{"compound": "AgHg2InS4", "space_group": "I-42m", "system": "temperature: 300", "method": "HSE", "c-axis lattice thermal conductivity at 300 K from the Boltzmann transport equation with HSE06 [W m⁻¹ K⁻¹]": 1.04, "HSE06 gain in phonon thermal conductivity at 300 K on removing isotope scattering [%]": 0.24}